Calculated properties

CaCu5-type LaNi5 [P6/mmm] was studied in PBEsol, where its unit cell volume equals 82.03 Å³, its number of atoms in the cell equals 6 and its volume per atom equals 13.67 Å³.

V2Se3Te [P-6m2, hexagonal] was studied in rVV10, where its unit cell volume (12 atoms) equals 267.9 Å³.

SrMg2PtGe [I4mm] was studied in SG4, where its unit cell volume (Z = 2) equals 221.6 Å³.

MgY2Al [Fm-3m, cubic] was studied in OFR2, where its unit cell volume (16 atoms) equals 389.7 Å³.

Si2Se [Cmcm] was studied in r2SCAN, where its unit cell volume (12 atoms) equals 282.8 Å³.

Within PBE, SmMn2C2 [Fddd] is found to have a unit cell volume of 474.4 Å³ and a number of atoms in the cell of 40.

Within r2SCAN+U, Ba2BiCuO6 [Fm-3m] is found to have a unit cell volume of 556.8 Å³ and a number of atoms in the cell of 40.

Within r2SCAN, AuCu3-type YIn3 is found to have a unit cell volume (Z = 1) of 98.51 Å³.

Cs2GaP3O10 [P21/c, monoclinic] was studied in r2SCAN, where its unit cell volume equals 1064 Å³ and its number of formula units Z equals 4.

TaNbWMo3 [P21/m, monoclinic] was studied in r2SCAN, where its unit cell volume equals 196.4 Å³ and its number of formula units Z equals 2.

Within WC, magnesium boronitride [P4/mmm, tetragonal] is found to have a unit cell volume of 75.01 Å³, a number of formula units Z of 1 and a volume per atom of 10.72 Å³.

Within MACE-MPA-0 (machine-learned potential), Sr2CaMgCd2Sb2As2 [Cm, monoclinic] is found to have a unit cell volume (20 atoms) of 563.2 Å³ and a volume per atom of 28.16 Å³.

YZr3Al8 [R3m] was studied in SOGGA, where its unit cell volume (hexagonal axes) equals 642.9 Å³, its number of formula units Z equals 3 and its volume per atom equals 17.86 Å³.

Within r2SCAN, Sr3Bi2O [Pbam] is found to have a unit cell volume of 744.7 Å³, a number of formula units Z of 4 and a volume per atom of 31.03 Å³.

Tl2Sc2As2O [I4/mmm, tetragonal] was studied in rev-vdW-DF2, where its unit cell volume (14 atoms) equals 315.8 Å³.

PbAgOF [P4/nmm, tetragonal] was studied in SevenNet-0 (machine-learned potential), where its unit cell volume (8 atoms) equals 130.2 Å³ and its volume per atom equals 16.27 Å³.

ZrNi3Si2 [P6/mmm, hexagonal] was studied in PBEsol, where its unit cell volume (6 atoms) equals 76.53 Å³.

BaCu2Te2 [I4/mmm] was studied in r2SCAN+rVV10, where its unit cell volume equals 253.6 Å³ and its number of atoms in the cell equals 10.

In5AlN6 [Cm, monoclinic] was studied in LDA, where its unit cell volume equals 345.8 Å³ and its number of formula units Z equals 2.

Within MACE-MPA-0 (machine-learned potential), Rb4AuI3 [Cmmm, orthorhombic] is found to have a unit cell volume of 788.1 Å³ and a number of atoms in the cell of 16.

CdZnSSe [R3m, rhombohedral] was studied in PBEsol, where its unit cell volume (hexagonal axes) equals 281.3 Å³, its number of atoms in the cell equals 12 and its volume per atom equals 23.44 Å³.

Within PET-MAD-S 1.6 (machine-learned potential), KLaTe2 [R3m] is found to have a unit cell volume (hexagonal axes) of 475.5 Å³, a number of atoms in the cell of 12 and a volume per atom of 39.63 Å³.

Within r2SCAN, HfMo3N4 [P2/m, monoclinic] is found to have a unit cell volume of 83.39 Å³ and a number of formula units Z of 1.

ZnTe [F-43m] was studied in MACE-MPA-0+D3(BJ) (machine-learned potential), where its unit cell volume equals 229.0 Å³ and its number of atoms in the cell equals 8.

Within r2SCAN, CsBaUZrO6 [P-421m, tetragonal] is found to have a unit cell volume of 319.0 Å³ and a number of formula units Z of 2.

Within vdW-DF-cx, zinc-blende cadmium(II) selenide is found to have a unit cell volume (Z = 4) of 225.6 Å³.

In5Al3P8 [Cm, monoclinic] was studied in MACE-MPA-0 (machine-learned potential), where its unit cell volume equals 775.9 Å³, its number of formula units Z equals 2 and its volume per atom equals 24.25 Å³.

Within PBEsol, CsLiPb2Br6 [P4/mmm, tetragonal] is found to have a unit cell volume (10 atoms) of 400.9 Å³.

Within HSE06, Sr3ZnBi2O9 [P-3m1] is found to have a unit cell volume (Z = 1) of 209.1 Å³ and a volume per atom of 13.94 Å³.

Rh4As4Se3S [R3, rhombohedral] was studied in PET-OMAD-S+D3(BJ) (machine-learned potential), where its unit cell volume (hexagonal axes) equals 592.4 Å³ and its number of formula units Z equals 3.

Within r2SCAN, Zr5Pt3 [P-4m2, tetragonal] is found to have a unit cell volume of 152.8 Å³ and a number of atoms in the cell of 8.

CsHoF4 [C2/m, monoclinic] was studied in r2SCAN+rVV10, where its unit cell volume equals 469.4 Å³ and its number of atoms in the cell equals 24.